- Ta3B4 (tantalum boride) [Immm]: r2SCAN meta-GGA E_hull 0.0 meV atom⁻¹, cohesive energy 7.77 eV atom⁻¹, density of states at the Fermi energy 0.24 per eV per atom, Sommerfeld constant without mass enhancement 4.06 mJ/(mol K²), volumetric mass density 13.49 g/cm³, formation energy with SOC -0.826 eV atom⁻¹; vs observed: density = 13.6 g/cm³ (Nb3B4 type, X-ray)
- Zr4Cu2C (zirconium copper carbide) [Fd-3m]: r2SCAN meta-GGA E_hull 29 meV atom⁻¹, cohesive energy 5.84 eV atom⁻¹, density of states at the Fermi energy 0.65 per eV per atom, Sommerfeld constant without mass enhancement 10.71 mJ/(mol K²), volumetric mass density 7.04 g/cm³
- Ra2PbO4 (radium lead oxide) [I4/mmm]: r2SCAN meta-GGA S_vib at 50 K 32.9 J/(mol K), S_vib at 100 K 85.4 J/(mol K), S_vib at 200 K 168.7 J/(mol K), S_vib at 298 K 227.5 J/(mol K), S_vib at 600 K 342.3 J/(mol K), S_vib at 1000 K 429.1 J/(mol K)
- La-Y-Mg compound La2Y3Mg [P-1]: r2SCAN meta-GGA E_hull 58 meV atom⁻¹, cohesive energy 3.64 eV atom⁻¹, density of states at the Fermi energy 1.13 per eV per atom, Sommerfeld constant without mass enhancement 16.02 mJ/(mol K²), volumetric mass density 4.77 g/cm³
- Y-Rh-In-Al compound Y3RhIn2Al3 [P-62m]: PBEsol+DMFT γ 9.972 mJ/(mol K²)
- Y-Sc-Al compound YSc2Al9 [P4/mmm]: r2SCAN meta-GGA E_hull 15 meV atom⁻¹, cohesive energy 4.17 eV atom⁻¹, density of states at the Fermi energy 0.29 per eV per atom, Sommerfeld constant without mass enhancement 8.2 mJ/(mol K²), volumetric mass density 3.29 g/cm³
- HgIn2Te2 [P21/m]: r2SCAN+rVV10 E_hull 86 meV atom⁻¹, cohesive energy 2.47 eV atom⁻¹, density of states at the Fermi energy 0.35 per eV per atom, Sommerfeld constant without mass enhancement 4.10 mJ/(mol K²), volumetric mass density 7.55 g/cm³, formation energy with SOC -0.260 eV atom⁻¹
- Ta3VO8 [Cm]: r2SCAN meta-GGA E_hull 92 meV atom⁻¹, cohesive energy 7.13 eV atom⁻¹, density of states at the Fermi energy 0.07 per eV per atom, Sommerfeld constant without mass enhancement 2.0 mJ/(mol K²), volumetric mass density 7.64 g/cm³, formation energy with SOC -2.857 eV atom⁻¹
- MnPd2Al4 [R-3m], on the lattice of MnNi2Al4: PBEsol+DMFT γ 35.315 mJ/(mol K²)
- CuMn2O6 (copper manganese oxide) [P-31m]: r2SCAN+U E_hull 123 meV atom⁻¹, density of states at the Fermi energy 0.57 per eV per atom, Sommerfeld constant without mass enhancement 12.06 mJ/(mol K²), volumetric mass density 5.31 g/cm³
- RhNiP (rhodium nickel phosphide) [P-62m]: PBEsol+DMFT γ 3.663 mJ/(mol K²)
- YCo2As2 [I4/mmm]: PBEsol+DMFT γ 38.850 mJ/(mol K²)
- CsCl-type LuPd [Pm-3m]: PET-OMAD-S (machine-learned potential) average linear CTE at 300 K 15.68 10⁻⁶/K, macroscopic Grüneisen parameter at 300 K 2.283, isobaric heat capacity Cp at T = 300 K 50.74 J/(mol K), S(298.15 K) 98.18 J/(mol K)
- ZnMnF4 (zinc manganese fluoride) [P21/c]: r2SCAN+U heat capacity Cv at 50 K 25.2 J/(mol K), heat capacity Cv at 100 K 67.2 J/(mol K), heat capacity Cv at 200 K 113.4 J/(mol K), heat capacity Cv at 298 K 130.8 J/(mol K), heat capacity Cv at 600 K 144.6 J/(mol K), heat capacity Cv at 1000 K 147.6 J/(mol K)
- La6Sn3O2 (lanthanum tin oxide) [I4/mmm]: r2SCAN meta-GGA E_hull 28 meV atom⁻¹, cohesive energy 5.25 eV atom⁻¹, density of states at the Fermi energy 0.49 per eV per atom, Sommerfeld constant without mass enhancement 12.6 mJ/(mol K²), volumetric mass density 6.30 g/cm³, formation energy with SOC -1.705 eV atom⁻¹
- CsNpSeF2 [Cmcm]: r2SCAN+rVV10 E_hull 66 meV atom⁻¹, cohesive energy 4.96 eV atom⁻¹, density of states at the Fermi energy 0.04 per eV per atom, Sommerfeld constant without mass enhancement 0.45 mJ/(mol K²), volumetric mass density 6.29 g/cm³, formation energy with SOC -2.890 eV atom⁻¹